First-principles data

Be3Zn3SeTe5 (space group P3m1); DFT (r2SCAN); volume of the unit cell (Z = 1): 295.5 Å³
trirutile Fe2TeO6; r²SCAN+U; volume of the unit cell (Z = 2): 194.6 Å³
KYbSiS4 (space group P21); HSEsol; volume of the unit cell: 332.8 Å³; number of formula units Z: 2; volume per atom: 23.77 Å³
HfTi2NbN4 (space group P-6m2); vdW-DF-cx; volume of the unit cell (Z = 1): 81.66 Å³
LaPdAuAg (space group R3m); DFT (LDA); volume of the unit cell (hexagonal axes): 251.4 Å³; number of formula units Z: 3; volume per atom: 20.95 Å³
Ca2AgAsSe (space group P63/mmc); hybrid DFT (HSE06); volume of the unit cell (Z = 2): 244.0 Å³; volume per atom: 24.40 Å³
BiCuCl4 (space group P21/c); DFT (r2SCAN); volume of the unit cell: 665.0 Å³; number of atoms in the cell: 24
ZnScGaO4 (space group Imma); DFT (r2SCAN); volume of the unit cell: 310.8 Å³; number of formula units Z: 4
SrAg2Sn2 (space group I4/mmm); DFT (r2SCAN); volume of the unit cell (Z = 2): 256.8 Å³
CaZn2S2Te (space group P3m1); AM05; volume of the unit cell: 155.4 Å³; number of atoms in the cell: 6
ordered Ba0.5Sr0.5TiO3 (space group Pm); DFT (PBEsol); volume of the unit cell (10 atoms): 123.0 Å³
ErHf2Ga4 (space group I4/mmm); DFT (PBEsol); volume of the unit cell: 265.3 Å³; number of formula units Z: 2
L12 PdCu3 (space group Pm-3m); BEEF-vdW; volume of the unit cell (4 atoms): 53.08 Å³
Y3Ir2Ge3 (space group Cmcm); DFT (r2SCAN); volume of the unit cell (Z = 4): 643.8 Å³
Ba3Sr3As2P4 (space group P-62m); r²SCAN+rVV10; volume of the unit cell: 381.4 Å³; number of atoms in the cell: 12
LiPt2InF8 (space group I422); DFT (PBE); volume of the unit cell (24 atoms): 309.6 Å³
HfRuFeGa (space group F-43m); DFT (PBEsol); volume of the unit cell (16 atoms): 226.4 Å³
CaIrSi3 (space group I4mm); MACE-MPA-0 (machine-learned potential); volume of the unit cell: 175.4 Å³; number of formula units Z: 2
Mg2HgO3 (space group R-3m); DFT (r2SCAN); volume of the unit cell (hexagonal axes): 212.1 Å³; number of atoms in the cell: 18
In2GaAs2P5 (space group R3m); DFT (r2SCAN); volume of the unit cell (hexagonal axes): 696.9 Å³; number of formula units Z: 3
Cd2Sn2AsP3 (space group C2); r²SCAN+rVV10; volume of the unit cell: 413.6 Å³; number of formula units Z: 2
wurtzite MgS (space group P63mc); DFT (LDA); volume of the unit cell (Z = 2): 89.74 Å³
Ca2RhZnO6 (space group C2/m); PET-OMat-S (machine-learned potential); volume of the unit cell: 238.6 Å³; number of atoms in the cell: 20; volume per atom: 11.93 Å³
NdB6 (space group Pm-3m); DFT (r2SCAN); volume of the unit cell: 70.72 Å³; number of formula units Z: 1